First-principles data

At the r2SCAN+rVV10 level, Rb$_{3}$TeSe$_{2}$ (P$\bar{6}$2m) shows a ⟨q$_{Bader}$⟩(Rb) of 0.79 e, a ⟨q$_{Bader}$⟩(Te) of -0.78 e and a ⟨q$_{Bader}$⟩(Se) of -0.80 e. At the r2SCAN+rVV10 level, ordered W$_{0.5}$Mo$_{0.5}$Te$_{0.5}$Se$_{1.5}$ (P$\bar{6}$m2) (T = 600 K) shows a κ-weighted median phonon group velocity for transport along the most conductive direction of 2.1 km s⁻¹ and a median heat-carrier lifetime in the most thermally conductive direction of 21 ps. According to r2SCAN+rVV10, C10H10AgClN4O4S (P21212) has a main component V$_{zz}$ of the EFG tensor at Cl of -0.165 ×10²¹ V/m², an asymmetry parameter η of the Cl EFG tensor of 0.69, a magnitude of C$_{Q}$(Cl) of 0.326 MHz and a highest Cl NQR frequency of 0.175 MHz. In the lab, SnO2 (P42/mnm) shows a surface electron affinity of 5 eV. According to HSE06, the (110) surface of pyrite-type SnO2 (Pa-3) (ending in O over Sn2O2, from the bulk band edges) has an E$_{vac}$ − E$_{CBM}$ of 5.73 eV. According to r²SCAN, ordered CdSe$_{0.5}$S$_{0.25}$Te$_{0.25}$ (Cm) has a mean atomic volume of 29.5 A^3/atom. At the r²SCAN level, CsTlBa2V2O8 (P21) shows a lattice contribution to the thermal conductivity at room temperature, maximized over direction (Boltzmann equation, r2SCAN functional) of 0.59 W/m·K. Experiment gives KMgF3 (Pm-3m) an electronic permittivity of 2.04 (cubic perovskite). At the PBE+D3 level, perovskite potassium magnesium trifluoride (Pm$\bar{3}$m) shows a high-frequency relative permittivity of 2.08. According to r²SCAN, IrInSn$_{2}$ (Cmcm) has a formation energy from the elements of -0.16 eV/atom. According to r2SCAN with HSE06 band edges, substitutional C on the O site in orthorhombic aluminium molybdate (8d site (0.02, 0.18, 0.42), growth conditions most favorable to the defect) (remark: further charges may be stable) has a formation energy with the Fermi level at midgap of 5.14 eV. According to r²SCAN, SrErCuS3 (Cmcm) has an n-type DOS effective mass of 0.67 m_0, an effective density of states in the conduction band at room temperature of 1.4e+19 cm⁻³, an energy offset of the second conduction band from the first of 0.48 eV, an effective mass of holes of 1.0 m_0, a density of states effective mass of holes of 1.2 m_0 and a N$_{V}$ (300 K) of 3.3e+19 cm⁻³. According to r2SCAN + spin-orbit coupling, electrons in BaAgScSe2S (Cmcm) has a maximum S²σ/τ at room temperature for abs(S) ≥ 100 μV/K of 5.0 ×10¹⁰ W/(m K² s). At the HSE06 level, Ni$_{3}$Ag$_{2}$Al (C2/m) (remark: doubtful: it includes the strain energy of another functional's geometry) shows a formation energy from the elements of 0.01 eV/atom.